First-principles data

At the DFT (PBEsol) level, MoSnS2Te2 (C2) (remark: doubtful: it relaxed to a cell whose proportions differ from the given one's by over 8%) shows a conventional cell volume (12 atoms) of 406.4 Å³ and a volume per atom of 33.86 Å³.
According to MACE-MPA-0 (machine-learned potential), FeAu4 (R-3m) has a conventional cell volume (hexagonal axes) of 256.5 Å³ and a number of formula units Z of 3.
According to PET-OMat-S (machine-learned potential), PdNi2Al (P4/mmm) has a conventional cell volume (4 atoms) of 49.98 Å³ and a volume per atom of 12.49 Å³.
At the r2SCAN meta-GGA level, SrHg4Ge3 (P4/mmm) shows a conventional cell volume (8 atoms) of 195.6 Å³.
At the r²SCAN+rVV10 level, Li2CaThCl8 (P-1) shows a conventional cell volume (12 atoms) of 323.2 Å³ and a volume per atom of 26.93 Å³.
According to DFT (PBE), TiO2 (titanium dioxide) (P3121) has a conventional cell volume of 181.5 Å³, a number of atoms in the cell of 9 and a volume per atom of 20.17 Å³.
According to DFT (PBEsol), ZnBeSi2As4 (I-4) has a conventional cell volume of 319.7 Å³, a number of formula units Z of 2 and a volume per atom of 19.98 Å³.
At the r2SCAN meta-GGA level, Mn5AlB6 (P21/m) shows a conventional cell volume (24 atoms) of 202.8 Å³.
At the r2SCAN meta-GGA level, hexagonal-diamond germanium shows a conventional cell volume (4 atoms) of 91.51 Å³ and a volume per atom of 22.88 Å³.
At the PET-OMat-S (machine-learned potential) level, HfTa4N4 (I4/m) shows a conventional cell volume of 214.3 Å³, a number of atoms in the cell of 18 and a volume per atom of 11.91 Å³.
At the r2SCAN meta-GGA level, SrMg4Pt2 (P42/mnm) shows a conventional cell volume of 298.6 Å³, a number of atoms in the cell of 14 and a volume per atom of 21.33 Å³.
According to DFT (PBE), berthierite (FeSb2S4) has a conventional cell volume of 568.4 Å³ and a number of atoms in the cell of 28.
According to MS0, MnNiAl2 (P4/mmm) has a conventional cell volume (4 atoms) of 49.35 Å³.
According to r2SCAN meta-GGA, Ba3Pd3Cu (C2/m) has a conventional cell volume (28 atoms) of 786.8 Å³.
According to r2SCAN meta-GGA, GdTeF (P4/nmm) has a conventional cell volume of 127.8 Å³, a number of formula units Z of 2 and a volume per atom of 21.29 Å³.
At the r2SCAN meta-GGA level, RbNi4As3 (P4/mmm) shows a conventional cell volume (8 atoms) of 144.5 Å³.